Task: estimate the r2SCAN result for trigonal LaAlSiH (space group P3m1).
Answer: volume of the unit cell 71.28 Å³ and number of atoms in the cell 4